According to r2SCAN with HSE06's shift, non-crystalline Ge₄₇S₅₃ (remark: a learned potential made the glass; this method failed a lab check: Tauc gap, between like materials) has a calculated Tauc bandgap Eg of 1.126 eV. According to r2SCAN+SOC, electrons in BaAl2Si2 (I4/mmm) (remark: The undoped crystal's own electrons and holes change the coefficient by 10 μV/K or more up to 10²¹ per cm³ at 300 K, up to 10²¹ at 600 K and up to 10²¹ at 900 K, and the second set's often at heavier doping and lower temperature too. Those values, of which some even have their sign reversed, hang on the overlap, and on giving electrons and holes the same relaxation time. r2SCAN can close a real gap. HSE06 gives these bands no gap) has a (PF/τ)_max (600 K) of 0.00077 ×10¹⁰ W/(m K² s) and a (PF/τ)_max (900 K) of 0.072 ×10¹⁰ W/(m K² s). At the DFT (r2SCAN) level, Pb₃SnZn₂Rh₈Fe₂ (I4/mmm) (uniaxial strain ε = +1.6% along [001]) shows a DOS near EF (about ±0.4 eV) of 0.471 states/eV per atom, a spin polarization near EF of -40.53 %, a maximum local spin moment of 3.417 μ_B, a ΔE vs. the undeformed cell of 1.195 meV per atom and an axial stress under uniaxial loading (tensile positive) of 1.782 GPa. According to hybrid DFT (HSE06), Ni₂PtSi₃ (P4/mmm) has an E_f of -0.27 eV/atom. According to hybrid DFT (HSE06), ZrTa(PO4)3 (R3c) has a high-frequency dielectric constant ε∞ of 2.83, an index of refraction (n) of 1.68, a Δn of 0.028, a reflectance in the transparent region below the gap of 0.065 and an αel of 22.8 Å³ per formula unit. At the DFT (r2SCAN) level, NaInSe₂O₆ (Pnma) shows an average net Bader charge per Na atom of 0.91 e, an average net Bader charge per In atom of 2.07 e, an average net Bader charge per Se atom of 2.07 e and an average net Bader charge per O atom of -1.19 e. At the AM05 level, IrTaSi (F4̄3m) shows a calculated Eg^dir of 1.381 eV. At the r2SCAN+U level, CoLiF₆ (P1̄) shows a density of states effective mass for electrons of 16 m_e, an effective conduction band density of states (300 K) of 1.6e+21 cm^-3, an energy offset of the next same-spin conduction band of 0.01 eV, an effective mass of a hole (m*h) of 9.5 m_e, an effective hole mass for density of states calculations of 13 m_e and a valence band effective density of states Nv at 300 K of 1.2e+21 cm^-3. At the r2SCAN+rVV10 level, InYCaCl₆ (P3̄1c) shows a main component Vzz of the EFG tensor at In of 0.33 ×10²¹ V/m², an EFG asymmetry (In) of 0.00, a magnitude of the In quadrupole coupling constant of 6.20 MHz, a max. NQR freq. (In) of 1.03 MHz, a main component Vzz of the EFG tensor at Cl of -3.57 ×10²¹ V/m² and an EFG asymmetry (Cl) of 0.66. At the r2SCAN shifted to the HSE06 gap level, Pm3Sm5N8 (R-3m) shows an ordinary-ray index of refraction at a wavelength of 589 nm of 2.73 and a refractive index along the c axis at 589 nm of 2.74. According to r2SCAN+U shifted to the HSE06 gap, CrCuBaF₇ (C2) has a direct absorption edge (α = 1 μm⁻¹) of 4.34 eV, a calculated excess of the optical onset over the energy gap of 0.00 eV, a direct absorption edge (α = 10 μm⁻¹) of 5.13 eV, a 589 nm absorption coefficient due to k-conserving transitions of 0.00 per μm and a maximum theoretical PV efficiency for a 0.5-micrometer-thick absorber (direct absorption only) of 0.0 %. According to r2SCAN+rVV10, C₁₂H₁₆BN₆NaS₃ (P1̄) has an energy above the ground-state hull of 186 meV per atom, an E_coh per atom of 4.65 eV/atom and a mass density of 1.51 g cm⁻³.